Calculated properties

Within r2SCAN+rVV10, Ba₂AlS₄ (P1̄, #2) is found to have a calculated E_g^dir of 2.09 eV.